Calculations on TiNiAl6 [#5] with HSE12s (remark: doubtful: it includes the strain energy of another functional's geometry) yield a total energy with respect to the C2/m configuration with 50% unlike-atom pairs of -16.14 meV per atom.